Computed values

| Compound | Space group | Method | Result |
|---|---|---|---|
| ZrAs2O7 | C2/c | r2SCAN meta-GGA | mean phonon frequency (Zr) 225 cm-1; mean phonon frequency (As) 333 cm-1; mean phonon frequency (O) 463 cm-1 |
| Sn3PtS8 | R-3m | r2SCAN+rVV10 | mean phonon frequency (Pt) 152 cm-1; mean phonon frequency (Sn) 143 cm-1; mean phonon frequency (S) 264 cm-1 |
| MnZnCu2S4 | I-42m | r2SCAN meta-GGA | mean phonon frequency (Cu) 136 cm-1; mean phonon frequency (Zn) 141 cm-1; mean phonon frequency (Mn) 188 cm-1; mean phonon frequency (S) 255 cm-1 |
| K2ZnO2 | Ibam | r2SCAN meta-GGA | mean phonon frequency (K) 133 cm-1; mean phonon frequency (Zn) 182 cm-1; mean phonon frequency (O) 328 cm-1 |